## PdTe in R-3m
r2SCAN+rVV10 results
ε″ (interband, 3 eV): 4.4
ε″ (interband, 5 eV): 5.8

## YHSe in P-6m2
HSE06 results
calculated band gap E_g: 2.31 eV

## Al2GaNi4Y (10-10) surface in R-3m, slab thickness = 4.6 Å
HSE06 results
calculated band gap E_g: 0.00 eV

## amorphous Si60La40 oxide
r2SCAN+rVV10 results
remark: a learned potential made the glass
mass density: 4.25 g/cm^3

## KNa11 in P6/mmm
r²SCAN results
ε″ (interband, 0.5 eV): 11
ε″ (interband, 0.75 eV): 2.8
ε″ (interband, 1 eV): 1.3
ε″ (interband, 1.25 eV): 0.74
ε″ (interband, 1.5 eV): 0.31
ε″ (interband, 2 eV): 0.14

## CoHfGe in P4/nmm, neutral Ge vacancy, 24 atoms per supercell
r2SCAN-L results
N(E) within ~0.4 eV of E_F: 0.670 states/eV per atom

## BaAg2SeS in I4cm
r2SCAN+rVV10 results
energy above hull (E_hull): 79 meV/atom
E_coh per atom: 3.85 eV/atom
ρ: 5.73 g/cm^3

## V2NiS5 in Cmcm
r2SCAN+rVV10 results
electric field gradient V_zz at Ni: -2.76 ×10²¹ V/m²
(V_xx − V_yy)/V_zz at the Ni site: 0.63
magnitude of the Ni quadrupole coupling constant: 10.8 MHz
highest Ni NQR frequency: 5.76 MHz
electric field gradient V_zz at V: -2.69 ×10²¹ V/m²
(V_xx − V_yy)/V_zz at the V site: 0.20

## RhNi2Li in Cmmm
PBEsol+DMFT at 600 K with a fixed double counting results
magnetic-ion PDOS normalized to the total DOS at the poorer DMFT gap edge (0 when the gap is absent or determined by a wide band): 0.00 %

## TaZr4Hf3N8 in R-3m
r²SCAN results
perceptual lightness L*: 96
colour parameter a*: -1
CIELAB b*: 7
CIELAB chroma: 7

## Rh2S3 in Pbcn, (010) surface, 6.0 Å film
r²SCAN results
surface energy: 1.19 J m⁻²

## Y3TlNa4O8 in R-3m
HSE06 results
calculated energy gap including spin-orbit interaction: 2.98 eV